{"compound": "YBiO2S", "space_group": "P3m1, trigonal", "method": "r²SCAN", "remark": "signs depend on the cell's orientation", "Pockels coefficient r13 [pm/V]": -8.26, "Pockels coefficient r51 [pm/V]": -6.22, "Pockels coefficient r22 [pm/V]": -2.36, "Pockels coefficient r33 [pm/V]": -2.18}
{"compound": "SrZrSi2O7", "space_group": "C2, monoclinic", "method": "r²SCAN", "remark": "signs depend on the cell's orientation", "Pockels coefficient r41 [pm/V]": 2.76, "Pockels coefficient r43 [pm/V]": -1.95, "Pockels coefficient r32 [pm/V]": -1.62, "Pockels coefficient r22 [pm/V]": 1.28, "Pockels coefficient r52 [pm/V]": 1.05, "Pockels coefficient r63 [pm/V]": 0.87}
{"compound": "Bi6HfO8(PO4)2", "space_group": "C2, monoclinic", "method": "r²SCAN", "remark": "signs depend on the cell's orientation", "Pockels coefficient r12 [pm/V]": 0.35, "Pockels coefficient r63 [pm/V]": -0.30}